Computed values

calcium metavanadate (CaV₂O₆) in C2/m
functional: r2SCAN
unit cell volume (18 atoms): 255.1 Å³

cesium tin(IV) iodide (Cs₂SnI₆) in Fm3̄m
functional: r2SCAN
unit cell volume (36 atoms): 1659 Å³

LiPt₇ in Fm3̄m
functional: PBE
unit cell volume (Z = 4): 485.8 Å³

IrTa₇Nb₇ReO₄₀ in P1
functional: r²SCANh
unit cell volume (Z = 1): 991.8 Å³

La₃Cd₂ in I4/mmm
functional: r2SCAN
unit cell volume (Z = 2): 312.1 Å³

Ru2Ir2B3 in P63/mmc
functional: r2SCAN
unit cell volume: 152.0 Å³
number of formula units Z: 2

C₉H₂₁O₄P in P6₃
functional: r²SCAN+rVV10
unit cell volume (Z = 2): 554.4 Å³
volume per atom: 7.920 Å³

CsNbB₂O₆ in Pmn2₁
functional: PBE
unit cell volume: 307.2 Å³
number of atoms in the cell: 20